| Compound | Functional | Unit-cell volume (Z = 4) [Å³] |
|---|---|---|
| orthorhombic perovskite terbium cobaltite | r2SCAN+rVV10 | 204.0 |